Simulation summary

| Crystal | Symmetry | System | Functional | Result |
|---|---|---|---|---|
| ordered BeSn₀.₅Ge₀.₅As₂ | I-4 | calculated at 600 K | DFT-r2SCAN | lattice thermal conductivity (a) 14 W/(m K); lattice thermal conductivity (b) 14 W/(m K); lattice thermal conductivity (c) 12 W/(m K) |
| Ca3Te2Se | Immm | at 600 K | r2SCAN+rVV10 | lattice thermal conductivity 3.3 W/(m K); isotopically pure lattice thermal conductivity 3.3 W/(m K); lattice thermal conductivity in 100 nm grains 2.2 W/(m K); lattice thermal diffusivity 2.4 mm²/s; isochoric heat capacity 1.37 MJ/(m³ K); heat capacity weighted anharmonic linewidth percent of frequency 5.0 |